First-principles data

We ran DFT-r2SCAN on Yb3Cu6Sn5 in No. 71 and found that its plasma frequency ωp is 3.37 eV, its rms Fermi velocity ⟨v_F²⟩^(1/2) is 3.76 ×10⁵ m/s, its interconnect figure of merit ρλ is 17.5 ×10⁻¹⁶ Ω m², its lowest plasma frequency ωp is 3.17 eV, its maximum Drude plasma frequency is 3.58 eV and its resistivity scaling figure of merit ρλ for the best axis is 16.8 ×10⁻¹⁶ Ω m².

We ran DFT-r2SCAN on LaAuOS in No. 67 (absolute temperature 600 K) and found that its single-grain lattice thermal conductivity κl (a axis, 100 nm grain) is 1.9 W m-1 K-1, its intragrain lattice thermal conductivity along b for a grain size of 100 nm is 2.3 W m-1 K-1 and its lattice thermal conductivity κL of an individual 100 nm crystallite along the c axis is 0.56 W m-1 K-1.

We ran DFT-r2SCAN on Ca3Au2Ga9 in No. 71 and found that its plasma frequency ωp is 3.84 eV, its rms Fermi velocity ⟨v_F²⟩^(1/2) is 6.84 ×10⁵ m/s, its interconnect figure of merit ρλ is 24.5 ×10⁻¹⁶ Ω m², its lowest plasma frequency ωp is 3.11 eV, its maximum Drude plasma frequency is 4.51 eV and its resistivity scaling figure of merit ρλ for the best axis is 18.6 ×10⁻¹⁶ Ω m².

We ran r2SCAN+rVV10 and r2SCAN on BiGaAl2S6 in No. 15 and found that its electron Fröhlich coupling constant is 2.50, its binding energy of the electron polaron is 64 meV, its polaron effective mass m*p (electron) is 1.3 m₀, its hole polaron coupling constant (Froehlich alpha) is 3.86, its polaron binding energy for holes is 109 meV and its average LO phonon energy is 26 meV.

When YTaGe in No. 129 is calculated with HISS, the theoretical band gap is 0.00 eV.

When the La_Al–Mg_Al center in α-Al2O3 in No. 167 is calculated with DFT-HSE06, the E_bind for Fermi energy at the valence band edge (positive means attraction) is 0.35 eV, the E_bind for Fermi energy at mid-gap (positive means attraction) is 0.07 eV, the E_bind for Fermi energy at the conduction band edge (positive means attraction) is 0.07 eV and the E_bind for neutral defects (positive means attraction) is 0.87 eV.

We ran DFT-r2SCAN on Al6C3N2 in No. 166 and found that its CIELAB lightness L* is 53, its a* is 0.00, its CIE 1976 b* coordinate is -2 and its chroma C* is 2.

We ran r2SCAN+rVV10 on the (0001) surface of KTl in P63/mmc and found that its surface energy γ is 0.14 J m-2.

We ran r2SCAN with HSE06 band edges on the point defect Vac_B in Ba3(BO3)P in No. 194 (defect formation energy minimized over growth conditions) (remark: further charges may be stable) and found that its formation energy (EF = Eg/2) is 5.39 eV.

We ran DFT-r2SCAN on Sc6SiP2Te3 in No. 12 and found that its stiffness coefficient c44 is 72.9 GPa, its stiffness coefficient c55 is 49.5 GPa, its stiffness coefficient c66 is 43.9 GPa, its stiffness coefficient c15 is 13.6 GPa, its stiffness coefficient c25 is -7.5 GPa and its stiffness coefficient c35 is -5.9 GPa.

We ran DFT-r2SCAN on Ba4NpHf3O12 in No. 229 and found that its energy above the convex hull is 32 meV per atom, its crystal binding energy relative to isolated atoms is 6.85 eV/atom, its ρ_calc is 8.23 g/cc and its heat of formation with spin-orbit effects included is -3.570 eV/atom.

We ran DFT-r2SCAN on a dilute Sb solute in A15 Mo3Al in Pm-3n (remark: it replaces Al) and found that its solution energy E_sol at solute saturation is 0.19 eV and its volume change of the host lattice is 5.7 Å³ per solute atom.

We ran DFT-r2SCAN on Lu4MnS7 in C2/m and found that its largest local moment is 4.33 Bohr magnetons, its volume magnetization μ0M is 0.00 T and its FM stabilisation energy against the most favourable competing order is -12 meV per magnetic atom.

When Mg9Ge5 in No. 148 is calculated with DFT-r2SCAN, the bulk/shear modulus ratio is 1.35, the longitudinal elastic wave velocity (vl) is 5.75 km/s, the shear wave velocity is 3.51 km/s, the mean sound speed is 3.88 km/s, the ΘD is 425 K and the κL,min is 0.96 W m-1 K-1.

We ran DFT-r2SCAN on Ti2Mn3Al in P63/mmc and found that its ε2^inter(3 eV) is 17 and its ε2^inter(5 eV) is 7.3.

We ran DFT-r2SCAN on AlNbO4 in No. 30 (remark: doubtful) and found that its electron effective mass is 3.25 m₀.

We ran r2SCAN+rVV10 on BaAg5S4 in P-1 and found that its main component Vzz of the EFG tensor at Ba is -4.99 ×10²¹ V/m², its EFG asymmetry parameter η at the Ba site is 0.35, its magnitude of the Ba quadrupole coupling constant is 28.5 MHz and its highest ν_NQR(Ba) is 14.5 MHz.

We ran r2SCAN+rVV10 on ZnF2·4H2O in Pca21 and found that its energy above the convex hull is 0.0 meV per atom, its crystal binding energy relative to isolated atoms is 3.63 eV/atom and its ρ_calc is 2.42 g/cc. As measured, it has a density of 2.309 g/cm³.

We ran r2SCAN+rVV10 on I4/mcm BaTe2(100) on R-3c ZnCO3(10-14) and found that its work of separation W_sep is 0.511 J m-2, its closest atomic contact across the interface is 2.66 Å and its interface dipole barrier is -0.108 eV.

We ran r2SCAN+rVV10 on CsTl2PaI8 in No. 10 and found that its main component Vzz of the EFG tensor at Pa is -8.17 ×10²¹ V/m² and its EFG asymmetry parameter η at the Pa site is 0.63.

When Cd8S5Se2Te in P3m1 is calculated with Stillinger-Weber (force field) (remark: without LO-TO splitting), the highest Γ-point phonon frequency is 370 cm⁻¹.

When the (10-10) surface of Zr3ON in R-3 (ending in half a plane of Zr3ON over Zr3ON) is calculated with DFT-r2SCAN, the mean of the two principal surface stresses (tension positive) is 0.6 N/m.

We ran DFT-HSE06 on Ca3SiAs4 in No. 62 and found that its theoretical band gap is 1.74 eV.

We ran DFT-r2SCAN on Pd5HgSe in P4/mmm and found that its D(EF) with spin-orbit interaction is 0.33 per eV per atom.